Calculated properties

| Crystal | Symmetry | Theory | Result | experimental value |
|---|---|---|---|---|
| AgCd₂GaSe₄ | I4̄2m | r²SCAN and r²SCAN+rVV10 | ordinary index of refraction no (E ⊥ c) 2.662; refractive index for light polarized along the c axis 2.645 | - |
| La₃AsS₆ | Cmc2₁ | r²SCAN | refractive index na (E ∥ a) 2.459; refractive index nb (E ∥ b) 2.468; refractive index for light polarized along the c axis 2.498 | - |
| Li2CdSiS4 | Pmn21 | r²SCAN | refractive index na (E ∥ a) 2.142; refractive index nb (E ∥ b) 2.008; refractive index for light polarized along the c axis 2.101 | - |
| Sr₂TmNbO₆ | Imm2 | r²SCAN | refractive index na (E ∥ a) 2.045; refractive index nb (E ∥ b) 2.045; refractive index for light polarized along the c axis 2.040 | - |
| Sr₃GeSe₄ | Pmm2 | r²SCAN | refractive index na (E ∥ a) 2.780; refractive index nb (E ∥ b) 2.501; refractive index for light polarized along the c axis 2.455 | - |
| wurtzite indium(III) phosphide | P6₃mc | r²SCAN | ordinary index of refraction no (E ⊥ c) 3.031; refractive index for light polarized along the c axis 3.073 | InP (F-43m): refractive index 3.45 (at 918 nm); InP (phase not stated): refractive index 3.1 (300 K, infrared) |
| wurtzite cadmium(II) sulfide | - | r²SCAN and r²SCAN+rVV10 | ordinary index of refraction no (E ⊥ c) 2.317; refractive index for light polarized along the c axis 2.333 | refractive index 2.506 (hexagonal, at 589 nm, in the basal plane, 298 K), refractive index 2.352 (single crystal, at 1000 nm, along c, uniaxial crystal) |